First-principles data

r²SCAN gives VCu2 (P6/mmm) an E_hull of 53 meV/atom, a cohesion energy of 4.10 eV/atom, a total DOS at the Fermi energy of 0.28 per eV per atom, an unrenormalized Sommerfeld coefficient γ_0 of 1.95 mJ/(mol K²) and a volumetric mass density of 8.11 g/cm³.
r²SCAN predicts that CaZn11 (I41/amd) has a S_vib at 50 K of 48 J/(mol K), a S_vib at 100 K of 160 J/(mol K), a S_vib at 200 K of 331 J/(mol K), a S_vib at 298 K of 444 J/(mol K), a S_vib at 600 K of 648 J/(mol K) and a S_vib at 1000 K of 800 J/(mol K).